DFT results

[Boltzmann equation in r2SCAN] Zn3Se2S in #9: max/min LTC anisotropy at 300 K (DFT-r2SCAN + BTE) = 1.14, r2SCAN BTE phonon thermal conductivity κ_ph in the direction of poorest heat conduction at 300 K = 13.69 W/m-K, mean relative phonon linewidth at 300 K (BTE, r2SCAN) = 1.22 %, Tr(κ_L)/3 (r2SCAN, T = 300 K) = 14.6 W/m-K
[Boltzmann equation in r2SCAN+rVV10] ordered Mg0.25Cd0.75Se in #215: max/min LTC anisotropy at 300 K (DFT-r2SCAN + BTE) = 1.00, r2SCAN BTE phonon thermal conductivity κ_ph in the direction of poorest heat conduction at 300 K = 4.73 W/m-K, mode-averaged phonon linewidth normalized by frequency at 300 K in r2SCAN with van der Waals corrections = 1.9 %, orientation-averaged phonon thermal conductivity at 300 K from r²SCAN Boltzmann transport calculations = 4.73 W/m-K
[Boltzmann equation in r2SCAN] CaGd4O7 in #2 (remark: without scattering by spins): max/min LTC anisotropy at 300 K (DFT-r2SCAN + BTE) = 1.44, r2SCAN BTE phonon thermal conductivity κ_ph in the direction of poorest heat conduction at 300 K = 2.25 W/m-K, Tr(κ_L)/3 (r2SCAN, T = 300 K) = 2.7 W/m-K